Within DFT-r2SCAN, Li4MgGa2SnO8 (P43212) is found to have a total magnetic moment per formula unit of 0.00 μB.
Within DFT-PBEsol, Pb3Tc4O12 (P4/mmm) is found to have a total magnetic moment per formula unit of 0.00 μB.